DFT results

formula & symmetry & measured & method & result \\
\hline
Ba2Ga4SnGe3 & P-4m2 & - & r2SCAN & E_above_hull 92 meV/atom; atomization energy per atom 3.42 eV/atom; N(E$_{F}$) 0.32 per eV per atom; unrenormalised electronic heat capacity coefficient 7.7 mJ/(mol K²); calculated density 6.13 g/cm^3; spin-orbit-corrected formation energy per atom -0.392 eV/atom \\
NiMn$_{2}$N$_{2}$ & I4/mmm & - & r2SCAN & E_above_hull 0.0 meV/atom; atomization energy per atom 4.61 eV/atom; N(E$_{F}$) 0.23 per eV per atom; unrenormalised electronic heat capacity coefficient 2.70 mJ/(mol K²); calculated density 6.70 g/cm^3 \\
Fe5Si3 & Cmmm & Fe5Si3 (Mn5Si3 type, P63/mcm): density 6.46 g/cm³ & r2SCAN & E_above_hull 38 meV/atom; atomization energy per atom 4.87 eV/atom; N(E$_{F}$) 0.24 per eV per atom; unrenormalised electronic heat capacity coefficient 4.48 mJ/(mol K²); calculated density 7.24 g/cm^3 \\
TiNiH3 & Cmcm & - & r2SCAN & E_above_hull 0.0 meV/atom; atomization energy per atom 3.62 eV/atom; N(E$_{F}$) 0.32 per eV per atom; unrenormalised electronic heat capacity coefficient 3.75 mJ/(mol K²); calculated density 5.35 g/cm^3 \\
Mg$_{2}$SbSe & R$\bar{3}$m & - & r2SCAN & E_above_hull 109 meV/atom; atomization energy per atom 2.97 eV/atom; N(E$_{F}$) 0.26 per eV per atom; unrenormalised electronic heat capacity coefficient 2.44 mJ/(mol K²); calculated density 4.53 g/cm^3; spin-orbit-corrected formation energy per atom -0.843 eV/atom \\
Zr$_{5}$Se$_{4}$ & I4/m & - & r2SCAN & E_above_hull 107 meV/atom; atomization energy per atom 5.57 eV/atom; N(E$_{F}$) 0.64 per eV per atom; unrenormalised electronic heat capacity coefficient 13.50 mJ/(mol K²); calculated density 6.41 g/cm^3 \\
Fe2Co2Ge & R-3m & - & r2SCAN & E_above_hull 54 meV/atom; atomization energy per atom 4.66 eV/atom; N(E$_{F}$) 0.44 per eV per atom; unrenormalised electronic heat capacity coefficient 5.15 mJ/(mol K²); calculated density 8.63 g/cm^3 \\
Y3FeSe & P21/m & - & r2SCAN & E_above_hull 86 meV/atom; atomization energy per atom 4.64 eV/atom; N(E$_{F}$) 0.52 per eV per atom; unrenormalised electronic heat capacity coefficient 6.10 mJ/(mol K²); calculated density 5.33 g/cm^3 \\
TbCo2Si2 & I4/mmm, tetragonal & - & r2SCAN & E_above_hull 0.0 meV/atom; N(E$_{F}$) 0.44 per eV per atom; unrenormalised electronic heat capacity coefficient 5.15 mJ/(mol K²); calculated density 7.64 g/cm^3 \\
Mg$_{3}$HfRh$_{4}$ & P4/mmm & - & r2SCAN & E_above_hull 0.0 meV/atom; atomization energy per atom 4.90 eV/atom; N(E$_{F}$) 0.36 per eV per atom; unrenormalised electronic heat capacity coefficient 6.72 mJ/(mol K²); calculated density 9.00 g/cm^3; spin-orbit-corrected formation energy per atom -0.737 eV/atom \\
TlSr$_{2}$Cu$_{2}$AmO$_{7}$ & Pmm2 & - & r2SCAN & E_above_hull 29 meV/atom; atomization energy per atom 4.74 eV/atom; N(E$_{F}$) 0.10 per eV per atom; unrenormalised electronic heat capacity coefficient 3.0 mJ/(mol K²); calculated density 8.09 g/cm^3; spin-orbit-corrected formation energy per atom -2.006 eV/atom \\
Sc$_{6}$IrCu$_{2}$ & Immm & - & r2SCAN & E_above_hull 47 meV/atom; atomization energy per atom 4.74 eV/atom; N(E$_{F}$) 0.78 per eV per atom; unrenormalised electronic heat capacity coefficient 16.56 mJ/(mol K²); calculated density 5.59 g/cm^3; spin-orbit-corrected formation energy per atom -0.393 eV/atom \\
Sr$_{3}$Zn$_{3}$In & C2/m & - & r2SCAN & E_above_hull 32 meV/atom; atomization energy per atom 2.04 eV/atom; N(E$_{F}$) 0.63 per eV per atom; unrenormalised electronic heat capacity coefficient 10.36 mJ/(mol K²); calculated density 4.63 g/cm^3 \\
Zn2In2Bi & P4/mbm & - & r2SCAN & E_above_hull 161 meV/atom; atomization energy per atom 1.88 eV/atom; N(E$_{F}$) 0.36 per eV per atom; unrenormalised electronic heat capacity coefficient 4.20 mJ/(mol K²); calculated density 8.11 g/cm^3; spin-orbit-corrected formation energy per atom 0.128 eV/atom \\
MnFeCo$_{2}$ & P4/mmm & - & r2SCAN & E_above_hull 19 meV/atom; atomization energy per atom 4.54 eV/atom; N(E$_{F}$) 0.47 per eV per atom; unrenormalised electronic heat capacity coefficient 4.40 mJ/(mol K²); calculated density 8.22 g/cm^3 \\
Sc2Cu2Sb & P4/mbm & - & r2SCAN & E_above_hull 85 meV/atom; atomization energy per atom 4.20 eV/atom; N(E$_{F}$) 0.34 per eV per atom; unrenormalised electronic heat capacity coefficient 4.00 mJ/(mol K²); calculated density 6.22 g/cm^3; spin-orbit-corrected formation energy per atom -0.520 eV/atom \\
Ba$_{2}$MnSnTe$_{5}$ & Cmc2$_{1}$ & - & r2SCAN+rVV10 & E_above_hull 52 meV/atom; atomization energy per atom 3.76 eV/atom; N(E$_{F}$) 0.08 per eV per atom; unrenormalised electronic heat capacity coefficient 1.62 mJ/(mol K²); calculated density 5.66 g/cm^3; spin-orbit-corrected formation energy per atom -1.100 eV/atom \\
Y$_{3}$Si$_{5}$ & Fdd2 & - & r2SCAN & E_above_hull 7 meV/atom; atomization energy per atom 5.18 eV/atom; N(E$_{F}$) 0.39 per eV per atom; unrenormalised electronic heat capacity coefficient 7.36 mJ/(mol K²); calculated density 4.19 g/cm^3 \\
La$_{2}$CoInGa & P4/mmm & - & r2SCAN & E_above_hull 134 meV/atom; atomization energy per atom 3.97 eV/atom; N(E$_{F}$) 0.54 per eV per atom; unrenormalised electronic heat capacity coefficient 6.35 mJ/(mol K²); calculated density 6.73 g/cm^3 \\
CrRh$_{4}$Zn$_{3}$ & P4/mmm & - & r2SCAN & E_above_hull 0.0 meV/atom; atomization energy per atom 4.11 eV/atom; N(E$_{F}$) 0.38 per eV per atom; unrenormalised electronic heat capacity coefficient 7.12 mJ/(mol K²); calculated density 10.28 g/cm^3 \\
HfPd2Pt & Cmcm & - & r2SCAN & E_above_hull 16 meV/atom; atomization energy per atom 6.03 eV/atom; N(E$_{F}$) 0.25 per eV per atom; unrenormalised electronic heat capacity coefficient 2.36 mJ/(mol K²); calculated density 15.31 g/cm^3; spin-orbit-corrected formation energy per atom -0.956 eV/atom \\
AgTe & C2/m & AgTe (empressite, Pnma): density 7.51 g/cm³ (natural massive mineral) & r2SCAN+rVV10 & E_above_hull 30 meV/atom; atomization energy per atom 2.87 eV/atom; N(E$_{F}$) 0.41 per eV per atom; unrenormalised electronic heat capacity coefficient 1.94 mJ/(mol K²); calculated density 7.69 g/cm^3; spin-orbit-corrected formation energy per atom -0.029 eV/atom \\
Tl$_{2}$MnUTe$_{4}$ & P2/m & - & r2SCAN+rVV10 & E_above_hull 27 meV/atom; atomization energy per atom 3.66 eV/atom; N(E$_{F}$) 0.23 per eV per atom; unrenormalised electronic heat capacity coefficient 4.40 mJ/(mol K²); calculated density 7.75 g/cm^3; spin-orbit-corrected formation energy per atom -0.608 eV/atom \\
Sc$_{2}$Al$_{3}$Ge & R$\bar{3}$m & - & r2SCAN & E_above_hull 96 meV/atom; atomization energy per atom 4.31 eV/atom; N(E$_{F}$) 0.31 per eV per atom; unrenormalised electronic heat capacity coefficient 4.32 mJ/(mol K²); calculated density 3.83 g/cm^3 \\
Ba6Te3SCl2 & C2/m & - & r2SCAN+rVV10 & E_above_hull 31 meV/atom; atomization energy per atom 4.41 eV/atom; N(E$_{F}$) 0.37 per eV per atom; unrenormalised electronic heat capacity coefficient 10.6 mJ/(mol K²); calculated density 4.89 g/cm^3; spin-orbit-corrected formation energy per atom -2.192 eV/atom \\
MgW$_{2}$Ir$_{3}$ & P4/mmm & - & r2SCAN & E_above_hull 18 meV/atom; atomization energy per atom 6.84 eV/atom; N(E$_{F}$) 0.49 per eV per atom; unrenormalised electronic heat capacity coefficient 6.90 mJ/(mol K²); calculated density 17.95 g/cm^3; spin-orbit-corrected formation energy per atom -0.324 eV/atom \\
Ba$_{2}$LaSe$_{3}$ & P$\bar{3}$m1 & - & r2SCAN+rVV10 & E_above_hull 29 meV/atom; atomization energy per atom 5.12 eV/atom; N(E$_{F}$) 0.31 per eV per atom; unrenormalised electronic heat capacity coefficient 4.38 mJ/(mol K²); calculated density 5.49 g/cm^3 \\
V2CrMn5B2 & P4/mbm & - & r2SCAN & E_above_hull 162 meV/atom; atomization energy per atom 4.34 eV/atom; N(E$_{F}$) 0.51 per eV per atom; unrenormalised electronic heat capacity coefficient 12.1 mJ/(mol K²); calculated density 6.79 g/cm^3 \\
Ba$_{12}$Au$_{6}$N & R$\bar{3}$ & - & r2SCAN & E_above_hull 23 meV/atom; atomization energy per atom 3.21 eV/atom; N(E$_{F}$) 0.66 per eV per atom; unrenormalised electronic heat capacity coefficient 29.6 mJ/(mol K²); calculated density 6.05 g/cm^3; spin-orbit-corrected formation energy per atom -0.593 eV/atom \\
Pd2VAl & P4/mmm & - & r2SCAN & E_above_hull 43 meV/atom; atomization energy per atom 4.70 eV/atom; N(E$_{F}$) 0.45 per eV per atom; unrenormalised electronic heat capacity coefficient 4.24 mJ/(mol K²); calculated density 8.36 g/cm^3 \\
Zr4C2SbTe & P-6m2 & - & r2SCAN & E_above_hull 12 meV/atom; atomization energy per atom 6.32 eV/atom; N(E$_{F}$) 0.38 per eV per atom; unrenormalised electronic heat capacity coefficient 7.20 mJ/(mol K²); calculated density 7.30 g/cm^3; spin-orbit-corrected formation energy per atom -0.970 eV/atom \\
Sr$_{2}$Pt$_{3}$AuAs$_{4}$ & P$\bar{4}$m2 & - & r2SCAN & E_above_hull 107 meV/atom; atomization energy per atom 4.35 eV/atom; N(E$_{F}$) 0.30 per eV per atom; unrenormalised electronic heat capacity coefficient 7.1 mJ/(mol K²); calculated density 10.22 g/cm^3; spin-orbit-corrected formation energy per atom -0.778 eV/atom \\